Computed values

Task: estimate the r2SCAN meta-GGA result for NbNi2Ru [P4/mmm].
Answer: ρ_calc 10 g/cc

Task: estimate the r2SCAN+U result for Cu5FeRh6O13 [P21].
Answer: ρ_calc 6.90 g/cc and decomposition energy ΔEd (compound minus competing phases) 25 meV atom⁻¹

Task: estimate the r2SCAN+rVV10 result for Bi (bismuth) [No. 12].
Answer: ρ_calc 10.45 g/cc, decomposition energy ΔEd (compound minus competing phases) 67 meV atom⁻¹, cohesion energy 2.46 eV atom⁻¹ and density of states at the Fermi level 0.51 per eV per atom
Experiment gives Bi (R-3m) a density of 9.78 g/cm³ and a cohesive energy of 210 kJ/mol (atomization enthalpy at 0 K).

Q: What does r2SCAN+rVV10 give for La₆PtTe₂ [No. 189]?
A: The ρ_calc is 7.68 g/cc.

Task: estimate the r2SCAN meta-GGA result for Cu23Ag17 [P1].
Answer: ρ_calc 9.75 g/cc, decomposition energy ΔEd (compound minus competing phases) 115 meV atom⁻¹, cohesion energy 3.34 eV atom⁻¹ and density of states at the Fermi level 0.28 per eV per atom

Q: What does r2SCAN+rVV10 give for Dy₂O₂IBr [No. 99]?
A: The ρ_calc is 7.16 g/cc and the decomposition energy ΔEd (compound minus competing phases) is 5 meV atom⁻¹.

Task: estimate the r2SCAN meta-GGA result for non-crystalline Fe–Co–B (53 at.% Fe, 22 at.% Co and 25 at.% B) (remark: a learned potential made the glass).
Answer: volumetric mass density 7.527 g/cc, mean coordination 12.085, bond length (mean) 2.422 Å and energy of formation -0.015 eV atom⁻¹

Task: estimate the r2SCAN meta-GGA result for LiRhBi₂ [No. 164].
Answer: ρ_calc 9.67 g/cc, decomposition energy ΔEd (compound minus competing phases) 42 meV atom⁻¹, cohesion energy 3.21 eV atom⁻¹ and density of states at the Fermi level 0.51 per eV per atom

Task: estimate the r2SCAN meta-GGA result for MoAl₄C₃ [No. 166].
Answer: ρ_calc 4.05 g/cc, decomposition energy ΔEd (compound minus competing phases) 71 meV atom⁻¹, cohesion energy 5.52 eV atom⁻¹ and density of states at the Fermi level 0.16 per eV per atom

Task: estimate the r2SCAN meta-GGA result for Zr8Co2IrCu [C222].
Answer: ρ_calc 7.97 g/cc

Task: estimate the r2SCAN meta-GGA result for BaPd3Si [Imma].
Answer: ρ_calc 7.68 g/cc, decomposition energy ΔEd (compound minus competing phases) 13 meV atom⁻¹, cohesion energy 4.51 eV atom⁻¹ and density of states at the Fermi level 0.42 per eV per atom

Q: What does r2SCAN meta-GGA give for VO2(M1) [P21/c] (no spin)?
A: The ρ_calc is 4.74 g/cc and the cohesion energy is 6.02 eV atom⁻¹.
Experimentally, VO2 (P21/c) has a density of 4.65 g/cm³. Experimentally, VO2 (P21/c) has a cohesive energy of 5.96 eV per atom (heats of formation).

Task: estimate the r2SCAN+rVV10 result for zinc indium silicon oxide glass (In/(Zn+In+Si) = 0.23, Si/(Zn+In+Si) = 0.18) (remark: a learned potential made the glass).
Answer: volumetric mass density 5.307 g/cc, E 95.046 GPa, average cation coordination number 4.527, bond length (mean) 1.982 Å and energy of formation -1.940 eV atom⁻¹

Q: What does r2SCAN meta-GGA give for TiAu2Ga [P63/mmc]?
A: The ρ_calc is 12.22 g/cc, the ⟨dNN⟩ is 2.688 Å, the a-axis lattice constant is 4.362 Å, the cell parameter along the c axis is 8.436 Å and the average nearest-neighbor distance at the 11-coordinate Au site is 2.806 Å.

Q: What does r2SCAN meta-GGA give for Cu₂ZnSiSe₃S [No. 8]?
A: The ρ_calc is 5.02 g/cc, the decomposition energy ΔEd (compound minus competing phases) is 10 meV atom⁻¹ and the cohesion energy is 3.59 eV atom⁻¹.

Q: What does r2SCAN meta-GGA give for Zn₄In₂O₇ [No. 194]?
A: The ρ_calc is 6.10 g/cc, the decomposition energy ΔEd (compound minus competing phases) is 83 meV atom⁻¹ and the cohesion energy is 3.99 eV atom⁻¹.

Q: What does r2SCAN meta-GGA give for Mg₂CdZnSeS₃ [No. 8]?
A: The ρ_calc is 3.566 g/cc, the ⟨dNN⟩ is 2.428 Å, the a-axis lattice constant is 14.96 Å, the length of lattice vector b is 4.032 Å, the cell parameter along the c axis is 7.000 Å and the β (conventional cell) is 117.7 °.

Q: What does DFT (PBEsol) give for NiAs-type nickel bismuthide [No. 194]?
A: The ρ_calc is 11.79 g/cc, the decomposition energy ΔEd (compound minus competing phases) is 4 meV atom⁻¹ and the density of states at the Fermi level is 0.65 per eV per atom.

Task: estimate the r2SCAN+rVV10 result for Ge–As–Sb–Te glass (8 at.% Ge, 39 at.% As, 16 at.% Sb and 37 at.% Te) (remark: a learned potential made the glass).
Answer: density d 5.52 g/cc

Task: estimate the r2SCAN meta-GGA result for LaCuO2 [P63/mmc].
Answer: ρ_calc 5.38 g/cc, decomposition energy ΔEd (compound minus competing phases) 19 meV atom⁻¹ and cohesion energy 5.87 eV atom⁻¹

Q: What does r2SCAN meta-GGA give for Mg₂AlGe₂P₅ [No. 82]?
A: The ρ_calc is 2.87 g/cc, the decomposition energy ΔEd (compound minus competing phases) is 12 meV atom⁻¹ and the cohesion energy is 3.63 eV atom⁻¹.

Q: What does r2SCAN+D4 give for SbAsOSeS [No. 14]?
A: The ρ_calc is 4.57 g/cc and the decomposition energy ΔEd (compound minus competing phases) is 68 meV atom⁻¹.

Q: What does r2SCAN+rVV10 give for lanthanum hafnium oxide glass (Hf/(La+Hf) = 0.39) (remark: a learned potential made the glass)?
A: The density d is 7.34 g/cc.

Q: What does r2SCAN+rVV10 give for tantalum silicon titanium oxide glass (Si/(Ta+Si+Ti) = 0.34, Ti/(Ta+Si+Ti) = 0.12) (remark: a learned potential made the glass)?
A: The volumetric mass density is 5.417 g/cc, the E is 83.623 GPa, the average cation coordination number is 4.918, the bond length (mean) is 1.841 Å and the energy of formation is -3.014 eV atom⁻¹.